According to r²SCAN, against HSE06's band edges, Cu_i in InAlN2 (indium aluminum nitride) (Pna2_1) has a deepest defect transition level, from the nearer of the VBM and CBM of 0.45 eV.